First-principles data

According to MACE-MPA-0 (machine-learned potential), zinc-blende AlP (F-43m) has a unit-cell volume of 165.4 Å³ and a number of atoms in the cell of 8.

At the DFT-PBEsol level, RuRh5 (P2/m) shows a unit-cell volume of 80.82 Å³, a number of formula units Z of 1 and a volume per atom of 13.47 Å³.

According to DFT (LDA), 1T-zirconium(IV) sulfide has a unit-cell volume of 62.25 Å³, a number of atoms in the cell of 3 and a volume per atom of 20.75 Å³.

At the rigid-ion Morse (force field) level, MgZnO2 (P3m1) shows a unit-cell volume of 94.75 Å³, a number of formula units Z of 2 and a volume per atom of 11.84 Å³.

According to PET-OMAD-S (machine-learned potential), Si₂GeSn (Pmm2, no. 25) has a unit-cell volume (4 atoms) of 95.49 Å³.

According to DFT-r2SCAN, La₃Ni₂Ru₄ (P1̄, no. 2) has a unit-cell volume (18 atoms) of 323.8 Å³ and a volume per atom of 17.99 Å³.

At the r2SCAN+rVV10 level, V₂O₅ (vanadia) (P321, no. 150) shows a unit-cell volume (Z = 1) of 121.0 Å³.

According to SevenNet-l3i5 (machine-learned potential), ZrTiSi2O8 (Pm) has a unit-cell volume of 245.4 Å³ and a number of atoms in the cell of 12.

At the r2SCAN+rVV10 level, BaMgAs₂ (Fmm2, no. 42) shows a unit-cell volume (Z = 8) of 864.0 Å³.

At the PBE+D3 level, Sn₃GeTe₈ (P2/m, no. 10) shows a unit-cell volume of 364.4 Å³ and a number of formula units Z of 1.

At the DFT-r2SCAN level, DyNb₂Ga₄ (I4/mmm, no. 139) shows a unit-cell volume of 250.7 Å³ and a number of atoms in the cell of 14.

At the DFT-PBEsol level, PrCuO₃ (R3̄c, no. 167) shows a unit-cell volume (hexagonal axes, 30 atoms) of 331.6 Å³.